Computed values

Within vdW-DF-cx, GaSe (space group C2/c) is found to have an E_form of -0.45 eV per atom. In experiments on GaSe (phase not stated), the formation enthalpy is -38 kcal/mol (298 K).
HfTi3SiC2 (space group No. 63) was studied in GGA-PBEsol, where its E_form equals -0.86 eV per atom.
the manganese hafnium tin oxide MnHfSnO6 (space group No. 102) was studied in r2SCAN+U, where its E_form equals -2.50 eV per atom.
Within PET-OMat-S (machine-learned potential), the gallium aluminum phosphide Ga2AlP3 (space group No. 8) (Cm ordering, 39% unlike pairs) is found to have an E_form of -0.48 eV per atom.